Simulation summary

r2SCAN+rVV10 run on ML ZrSe2/PdBi2 interface finished: unrelaxed work of separation W_sep = 0.475 J/m^2, equilibrium interlayer distance deq = 3.118 angstrom, contact work function = 3.791 eV, vacuum-level shift ΔE_vac upon sheet adsorption = 1.314 eV
r2SCAN meta-GGA run on Ta3MoZn8 in P3m1 finished: calculated band gap with SOC = 0.00 eV
r2SCAN with HSE06 band edges run on vysotskite (palladium sulfide) in P4_2/m, nitrogen on the sulfur site, in the growth regime where the defect forms most readily finished: E_form at the VBM (q = +1) = 3.69 eV, E_form at the VBM (q = 0) = 3.62 eV, E_form at the VBM (q = -1) = 4.41 eV
LAK run on Tl4CdI6 in P4/mnc finished: enthalpy of formation = -0.8 eV atom⁻¹
r2SCAN meta-GGA run on ZrTi3N in Pm-3m finished: stiffness coefficient c11 = 218 GPa, stiffness coefficient c12 = 121 GPa, stiffness coefficient c44 = 88.0 GPa
r2SCAN+rVV10 with HSE06 band edges run on ML GaTe/W(111) interface (remark: the sheet didn't stay whole; this method failed a lab check: a barrier's change between two contacts, against spectra) finished: Schottky barrier Φn = 1.09 eV, Schottky barrier Φp = 1.03 eV
r2SCAN+rVV10 run on Li2TlVSe4 in I-42m finished: occupation n_6s per Tl atom = 1.9, occupied Tl 6s band center relative to the valence band maximum = -4.31 eV, occupation n_6p per Tl atom = 1.0, occupation n_3d per V atom = 3.7, occupied V 3d band center relative to the valence band maximum = -2.38 eV, occupation n_4p per Se atom = 4.7
r2SCAN+U shifted to the HSE06 gap run on Fr2AgCoF6 in Immm finished: n (E ∥ a, λ = 589 nm) = 1.76, refractive index nb at 589 nm = 1.76, RI at 589 nm (along c) = 1.82
r2SCAN with hybrid band edges run on GaN channel with an amorphous Si0.6La0.4O1.8 dielectric (remark: a learned potential made the glass) finished: valence-band offset ΔEv (barrier for holes) = 1.07 eV
r2SCAN meta-GGA run on V6RhIr in Pm-3 finished: shear modulus μ = 125 GPa, E = 321 GPa, negative ratio of transverse to axial strain = 0.28, calculated density = 9.30 g/cm3, bulk modulus = 245 GPa, elastic anisotropy index Aᵁ = 0.26
r2SCAN+rVV10 run on Rb4TlI5 in Immm finished: first-neighbor distance r(Tl–I) = 3.53 angstrom, first-neighbor distance r(Rb–I) = 3.60 angstrom
r2SCAN+rVV10 run on amorphous In71Al22Zn7 oxide (remark: a learned potential made the glass) finished: mass density (ρ) = 6.16 g/cm3